Computed values

At the r²SCAN level, Ta2TiSi2C5 in No. 156 shows a V/N of 12.4 A^3/atom.
At the r2SCAN+U level, CaFeP2O7 in P-1 (at 300 K) shows a 100 × F_cubic/F_harmonic at classical thermal displacements of 13, a four-phonon scattering as a percentage of all scattering of heat-carrying phonons of 17 and a coherence contribution to lattice thermal conductivity in percent of 36.
At the r²SCAN level, KBeH3 in No. 14 shows an electron density-of-states effective mass of 1.4 m₀, a CB effective density of states at 300 K of 4.1e+19 cm^-3, an energy separation between the two lowest conduction bands of 0.08 eV, a mh of 1.2 m₀, a density of states effective mass of holes of 1.3 m₀ and an effective density of states at the valence band edge at 300 K of 3.6e+19 cm^-3.
According to r²SCAN, MgZrO3 in R3c (remark: signs depend on the cell's orientation) has a linear EO (Pockels) coefficient r33 of 9.28 pm/V, a linear EO (Pockels) coefficient r22 of -1.78 pm/V, a linear EO (Pockels) coefficient r51 of 1.47 pm/V and a linear EO (Pockels) coefficient r13 of -0.54 pm/V.
According to r²SCAN, Ba2ZnRhO6 in No. 225 (T = 300 K) has a phonon thermal conductivity of 4.0 W m⁻¹ K⁻¹, a κL (isotopically pure) of 4.1 W m⁻¹ K⁻¹, a phonon thermal conductivity κph in grains of size 100 nm of 3.2 W m⁻¹ K⁻¹, a lattice component of thermal diffusivity of 1.5 mm²/s, a constant-volume heat capacity of 2.65 MJ/(m³ K) and a heat-capacity-weighted mean anharmonic linewidth relative to frequency (%) of 2.8.
At the r²SCAN level, Sc3Ir2Ag3 in No. 189 shows a volumetric mass density of 9.530 g cm⁻³, a mean nearest-neighbour distance of 2.755 Å, a lattice constant a of 7.299 Å, a lattice parameter c of 3.183 Å and an average distance from the Ir site to its 9 nearest neighbors of 2.776 Å.
According to r2SCAN+U, Dy2VO5 in No. 14 has a hole eff. mass (2° from c) of 9.0 m₀, a hole effective mass along the b axis of 12 m₀ and a mh at 2° to the (100) plane normal of 38 m₀.
At the r²SCAN level, K3Ag2O4 in No. 63 shows an electron effective mass of 3.80 m₀.
According to r²SCAN, the 119Sn Mössbauer spectrum of Sr2Au3Sn in No. 25 has a Sn Mössbauer isomer shift with respect to CaSnO3 or SnO2 of 1.98 mm/s, a quadrupole splitting ΔEQ of Sn of -1.54 mm/s, a principal EFG component Vzz at the Sn site of 18.4 ×10²¹ V/m² and a (Vxx − Vyy)/Vzz at the Sn site of 0.30.
According to r²SCAN, MnU2N3 in No. 71 has a DOS at EF with SOC of 0.51 per eV per atom.
At the r²SCAN level, BaAl4S7 in No. 31 (remark: without LO-TO splitting) shows a highest optical phonon frequency at Γ of 554 cm-1.
At the r²SCAN level, LaAuTe2 in No. 12 shows a V/N of 35.0 A^3/atom.
At the HSE level, HfNbInC in No. 164 shows a density of states within about 0.2 eV of the Fermi energy of 0.194 states/eV per atom, a Hill-averaged shear modulus GH of 109.3 GPa, a Hill Young's modulus EH of 265.3 GPa, a C11 of 314.3 GPa, a C12 of 78.37 GPa and a C13 of 82.58 GPa.
At the r2SCAN+U level, MgGaMoO4 in No. 74 (T = 300 K) shows a median free path ℓ of the phonons that carry heat of 170 nm, a median group speed of heat-conducting phonon modes of 3.8 km s⁻¹ and a median phonon scattering time for heat-carrying modes of 35 ps.
At the r2SCAN+rVV10 level, La4AuPS2 in No. 10 shows a V/N of 26.9 A^3/atom.
According to r2SCAN+rVV10, single-layer BiOCl on a TaS2 electrode has a work of adhesion W_adh for rigid separation of 0.230 J/m2, an interlayer distance of 3.23 Å, a WF of the contact of 6.08 eV and a vacuum level shift on adding the 2D layer of -0.0535 eV.
According to r²SCAN, ZrSiP2 in No. 6 has an elastic constant C11 of 195 GPa, an elastic constant C12 of 77.8 GPa, an elastic constant C13 of 64.9 GPa, an elastic constant C22 of 249 GPa, an elastic constant C23 of 59.8 GPa and an elastic constant C33 of 239 GPa.
At the r²SCAN level, the Sn_Si defect in Si0.4N0.4O0.2 glass (mean of the individual site values) (remark: the same calculation in HSE06 failed its lab check in oxides; a learned potential made the glass) shows a donor level (+1/0) above Ev of -0.09 eV, an acceptor level (0/-1) above Ev of 2.53 eV, a double acceptor level (-1/-2) above Ev of 2.39 eV and a transition level (0/-2) above Ev of 2.46 eV.
At the a search for hops corrected in HSE06 (with a learned potential, which alone relaxed some or all structures) level, Al2MoO6 in No. 136 (ion: O, by: vacancy, directions: 3) shows a HSE06 migration energy for three-dimensional vacancy-mediated O diffusion of 1.60 eV.
According to HSE, Cu4AgSn in No. 5 (remark: without LO-TO splitting) has a highest optical phonon frequency at Γ of 200 cm-1.
At the r2SCAN+rVV10 level, a cubic LaAlO3(110)/trigonal SiO2(10-10) junction shows a shortest nearest-neighbor distance across the interface of 1.59 Å.
At the r²SCAN level, Li2BaMg(PO4)2 in P-3 shows an electron density-of-states effective mass of 0.50 m₀, a CB effective density of states at 300 K of 8.7e+18 cm^-3, an energy separation between the two lowest conduction bands of 1.28 eV, a mh of 4.5 m₀, a density of states effective mass of holes of 9.3 m₀ and an effective density of states at the valence band edge at 300 K of 7.1e+20 cm^-3.
According to r²SCAN, YbAuAl in Pnma has an average QTAIM atomic volume of Yb of 16.5 Å3, an average QTAIM atomic volume of Au of 33.8 Å3 and an average QTAIM atomic volume of Al of 11.6 Å3.
At the r2SCAN+rVV10 level, BaBi3 in No. 63 shows a dNN(Bi–Bi) of 2.99 Å and a nearest-neighbour bond length d(Ba–Bi) of 3.55 Å.
According to r2SCAN+D3, amorphous Ge32Sb13Ga6Se49 (remark: a learned potential made the glass) has a formation energy of -0.173 eV atom⁻¹.
According to r²SCAN, Hf2Co2In in Immm has an imaginary part of the dielectric constant due to interband transitions at 3 eV of 16 and an imaginary part of the dielectric constant due to interband transitions at 5 eV of 8.4.
According to r²SCAN, CaCu(SeO3)2 in No. 15 has an elastic constant C46 of 14.0 GPa.
At the r²SCAN level, Ni2AuAl in P4/mmm shows a ρλ along the worst axis of 9.85 ×10⁻¹⁶ Ω m².
At the r2SCAN+U level, LaCuNb2O7Cl in No. 123 shows an absolute value of the nuclear quadrupole coupling constant of copper of 64.7 MHz, a highest pure quadrupole resonance frequency of copper of 32.3 MHz, a principal EFG component Vzz at the Nb site of -2.47 ×10²¹ V/m², a (Vxx − Vyy)/Vzz at the Nb site of 0.00, an absolute value of the nuclear quadrupole coupling constant of niobium of 19.1 MHz and a highest pure quadrupole resonance frequency of niobium of 3.19 MHz.
At the HSE level, NaCl2 in C2/m (remark: doubtful: it relaxed to a cell whose proportions differ from the given one's by over 8%) shows a lowest ω_opt(Γ) (< 0 if imaginary) of 31.65 cm-1.
At the r2SCAN+rVV10 shifted to the HSE06 gap level, As2Se2S in C2/m shows a real part of the refractive index at 589 nm with the electric field 3° off the a axis of 3.79, a nb(589 nm) of 4.85 and a RI at 589 nm (close to the ab-plane normal) of 5.02. In experiments on As2Se2S (amorphous), the refractive index is 2.7 (at 1550 nm).
At the r2SCAN+rVV10 level, Mg2Cr3MoTe8 in No. 166 shows a max. atomic moment of 3.21 μB, a magnetization of 0.36 T and an energy advantage of parallel spin alignment over the best alternative arrangement of 18 meV per magnetic atom.